First-principles data

| Crystal | Space group | Theory | Result |
|---|---|---|---|
| monoclinic Ga2MgO2 | P2_1/m, No. 11 | r2SCAN | conventional cell volume (40 atoms) 532.8 Å³ |
| tetragonal AlInP2 | I-42d, No. 122 | HSE06 | cell volume 366.0 Å³; number of formula units Z 4 |
| rhombohedral Ag2Cu3Pt3 | R-3m, No. 166 | EAM (force field) | conventional cell volume (hexagonal axes) 332.8 Å³; number of formula units Z 3 |
| orthorhombic B2GeMoTa | Pmmn, No. 59 | r2SCAN | unit-cell volume (Z = 2) 115.7 Å³ |
| Heusler ScNi2Sn | Fm-3m | PBEsol | volume of the conventional unit cell 235.8 Å³; number of atoms in the cell 16 |
| tetragonal FeMn2Ta3 | P4/mmm, No. 123 | PBEsol | unit cell volume (6 atoms) 83.02 Å³ |
| GaAlP2 | P-4m2 | SevenNet-0 (machine-learned potential) | cell volume 83.54 Å³; number of atoms in the cell 4 |
| trigonal Al2AsInSb2 | P3m1, No. 156 | LDA | unit cell volume (6 atoms) 168.1 Å³ |
| orthorhombic Cu3Mg2O5 | Imm2, No. 44 | MACE-MPA-0 (machine-learned potential) | unit-cell volume 216.2 Å³; number of formula units Z 2 |
| trigonal As2BaO6 | P-31m, No. 162 | r2SCAN | conventional cell volume (9 atoms) 122.0 Å³; volume per atom 13.55 Å³ |
| trigonal Ba3FeNb2O9 | P-3m1, No. 164 | PET-OMat-S (machine-learned potential) | unit cell volume 216.0 Å³; number of formula units Z 1 |
| tetragonal CdCsNaTe2 | I-4m2, No. 119 | SCAN+rVV10 | unit-cell volume (10 atoms) 356.2 Å³ |
| trigonal Al2N3Sc | P3m1, No. 156 | CHGNet 0.3.0+D3(BJ) (machine-learned potential) | conventional cell volume (Z = 1) 69.86 Å³; volume per atom 11.64 Å³ |
| omeiite (As2Os) | - | r²SCAN+rVV10 | unit cell volume (Z = 2) 101.5 Å³; volume per atom 16.91 Å³ |
| ScAlN2 | P3m1 | RPBE | unit-cell volume 51.10 Å³; number of formula units Z 1 |
| ZnInAsSe | R3m | PET-MAD-S 1.6+D3(BJ) (machine-learned potential) | unit-cell volume (hexagonal axes) 304.6 Å³; number of atoms in the cell 12; volume per atom 25.38 Å³ |
| tetragonal NiPtW | I4mm, No. 107 | vdW-DF3-opt1 | unit-cell volume 82.36 Å³; number of atoms in the cell 6 |
| Sn3S5Se | Cm | PBE+D3(BJ) | unit cell volume 415.4 Å³; number of formula units Z 2; volume per atom 23.08 Å³ |
| trigonal GdNi3 | P3m1, No. 156 | r2SCAN | unit cell volume 342.2 Å³; number of atoms in the cell 24 |
| orthorhombic AgMnMoO4 | Imma, No. 74 | PBE+U | unit-cell volume 381.6 Å³; number of atoms in the cell 28 |
| trigonal CuMg3Ni2 | P-3m1, No. 164 | EAM (force field) | conventional cell volume (6 atoms) 101.2 Å³; volume per atom 16.87 Å³ |
| PbGeSi8 | R3m | GFN1-xTB (tight binding) | volume of the unit cell (hexagonal axes, 30 atoms) 716.2 Å³; volume per atom 23.87 Å³ |
| Mg2ZnS2Te | Cmc21 | HSE06 | unit cell volume (Z = 4) 593.3 Å³ |
| Al5P3Bi2 | R3m | BEEF-vdW | unit cell volume (hexagonal axes) 761.1 Å³; number of atoms in the cell 30; volume per atom 25.37 Å³ |
| MnNiZn2 | P4/mmm | LDA | unit cell volume 46.09 Å³; number of formula units Z 1; volume per atom 11.52 Å³ |
| orthorhombic AsP5Sc8Te2 | Immm, No. 71 | PBEsol | conventional cell volume (32 atoms) 634.0 Å³; volume per atom 19.81 Å³ |
| tetragonal GeLaORh | P4/nmm, No. 129 | PBEsol | unit cell volume (Z = 2) 142.9 Å³ |
| orthorhombic Br4Li2V | Cmmm, No. 65 | r²SCAN+U | unit cell volume (Z = 2) 328.2 Å³ |
| rhombohedral In3Te2 | R-3m, No. 166 | r2SCAN | unit cell volume (hexagonal axes, 15 atoms) 464.1 Å³ |
| trigonal PtSe8Zr3 | P-3m1, No. 164 | BEEF-vdW | cell volume V 325.2 Å³; number of formula units Z 1; volume per atom 27.10 Å³ |
| monoclinic CaCd2Pt4Y3 | C2, No. 5 | r2SCAN | volume of the unit cell 436.8 Å³; number of formula units Z 2 |
| β-dimagnesium silicide | - | PBE | unit cell volume 257.7 Å³; number of atoms in the cell 12; volume per atom 21.48 Å³ |